Simulation summary

ilmenite-type zinc metasilicate / r2SCAN / cell volume (hexagonal axes): 269.9 Å³ / number of atoms in the cell: 30
hexagonal BaAgAs (P63/mmc) / MACE-MPA-0 (machine-learned potential) / cell volume (Z = 2): 169.7 Å³
tetragonal Ba2Au4ZnSi3 (P-4m2) / r2SCAN / cell volume (Z = 1): 214.9 Å³
triclinic La8PdTa6TeO32 (P1) / r²SCANh / cell volume: 651.4 Å³ / number of formula units Z: 1
monoclinic GaSi3C3N (Pm) / LDA / cell volume (8 atoms): 82.89 Å³ / volume per atom: 10.36 Å³
MoRh (P4/mmm) / HSEsol / cell volume (Z = 1): 27.92 Å³
rhombohedral AuLaTe2 (R-3m) / SevenNet-0 (machine-learned potential) / cell volume (hexagonal axes): 360.4 Å³ / number of formula units Z: 3
TmNi3Zn9 (C2/m) / r2SCAN / cell volume (26 atoms): 361.1 Å³
Rb2PdTeO5 (Imma) / r2SCAN / cell volume: 556.6 Å³ / number of atoms in the cell: 36
orthorhombic SiGe (Iba2) / PBE / cell volume: 322.0 Å³ / number of formula units Z: 8
tetragonal Fe3Mn2 (I4/mmm) / PBEsol / cell volume (Z = 2): 107.4 Å³
cubic Ag24Au5 (I-43m) / r2SCAN / cell volume (58 atoms): 1025 Å³